1. PdAu8Sn2 in Immm: r2SCAN Im ε_inter at ħω = 0.5 eV 147, Im ε_inter at ħω = 0.75 eV 69, Im ε_inter at ħω = 1 eV 40, Im ε_inter at ħω = 1.25 eV 30, Im ε_inter at ħω = 1.5 eV 19, Im ε_inter at ħω = 2 eV 15
2. LaTiN2 in Pmmn: r2SCAN Im ε_inter at ħω = 0.5 eV 28, Im ε_inter at ħω = 0.75 eV 15, Im ε_inter at ħω = 1 eV 12, Im ε_inter at ħω = 1.25 eV 12, Im ε_inter at ħω = 1.5 eV 10, Im ε_inter at ħω = 2 eV 5.2